Computed values

When orthorhombic TiRuO₄(010) surface (Cmmm) (O-terminated, with TiRuO₂ beneath) is calculated with r²SCAN, the local magnetic moment of the topmost Ru atoms is 1.15 Bohr magnetons.
When the (100) surface of Y6Co2Zn (Immm) (ending in Y over Y and Y2Co2Zn) is calculated with r²SCAN, the local magnetic moment of the topmost Co atoms is 0.93 Bohr magnetons.
When cubic Sr₂NiO₄(100) surface (Fd3̄m) (terminated by half a plane of Sr, with 2 O beneath) is calculated with r²SCAN, the local magnetic moment of the topmost O atoms is 0.55 Bohr magnetons and the local magnetic moment of the topmost Ni atoms is 1.98 Bohr magnetons.
We ran r²SCAN on orthorhombic MoMn₂B₄(011) surface (Immm) (terminated by half a plane of Mo, with Mn beneath) and found that its local magnetic moment of the topmost Mn atoms is 3.38 Bohr magnetons.
When the (101) surface of Rh2CoSn (I4/mmm) (ending in half a plane of Co over Rh) is calculated with r²SCAN, the local magnetic moment of the topmost Co atoms is 2.19 Bohr magnetons and the local magnetic moment of the topmost Rh atoms is 0.26 Bohr magnetons.
When tetragonal ErMn₄Al₈(110) surface (I4/mmm) (terminated by half a plane of Mn, with 2 Al beneath) is calculated with r²SCAN (remark: 4f moments left out), the local magnetic moment of the topmost Mn atoms is 3.85 Bohr magnetons.
When the (10-110) surface of Ti4CrC5 (R-3m) (ending in Ti4CrC5 over Ti4CrC5) is calculated with r²SCAN, the local magnetic moment of the topmost Cr atoms is 0.98 Bohr magnetons.
We ran r2SCAN+U on a (001)-oriented surface of monoclinic Ni₃Mo₂O₈(TeO₃) (C2/m) (terminated by 2 O, with O beneath) and found that its local magnetic moment of the topmost Ni atoms is 1.67 Bohr magnetons.
When hexagonal ScNi₅(101̄1) surface (P6/mmm) (terminated by half a plane of Ni, with Ni and ScNi₂ beneath) is calculated with r²SCAN, the local magnetic moment of the topmost Ni atoms is 0.79 Bohr magnetons.
When monoclinic Sr₂Ni(PO₄)₂(100) surface (P2₁/c) (terminated by half a plane of Sr₂O₂, with PO beneath) is calculated with r2SCAN+U, the local magnetic moment of the topmost Ni atoms is 1.67 Bohr magnetons.
When tetragonal LaFe₂Si₂(101) surface (I4/mmm) (Si-terminated, with Fe beneath) is calculated with r²SCAN, the local magnetic moment of the topmost Fe atoms is 2.18 Bohr magnetons.
We ran r²SCAN on monoclinic Gd₅Ru₂(001) surface (C2/c) (GdRu-terminated, with Gd beneath) and found that its local magnetic moment of the topmost Ru atoms is 0.43 Bohr magnetons and its local magnetic moment of the topmost Gd atoms is 7.10 Bohr magnetons.
We ran r2SCAN+U on monoclinic Y₂NiAlO₆(010) surface (P2₁/c) (O-terminated, with O and Y beneath) and found that its local magnetic moment of the topmost Ni atoms is 0.99 Bohr magnetons.
When monoclinic KGdW₂O₈(112̄) surface (terminated by 2 O, with O beneath) is calculated with r²SCAN, the local magnetic moment of the topmost Gd atoms is 6.83 Bohr magnetons.
When monoclinic Fe(TeO₃)F(010) surface (P2₁/c) (terminated by F (out of O₂F), with half a plane of Fe, Te, O, O₂F, 2 O (out of O₂F) and O beneath) is calculated with r2SCAN+U, the local magnetic moment of the topmost Fe atoms is 3.72 Bohr magnetons.
When orthorhombic Mn₃Co(112) surface (Immm) (Mn₃Co-terminated, with Mn₃Co beneath) is calculated with r²SCAN, the local magnetic moment of the topmost Mn atoms is 3.75 Bohr magnetons and the local magnetic moment of the topmost Co atoms is 1.72 Bohr magnetons.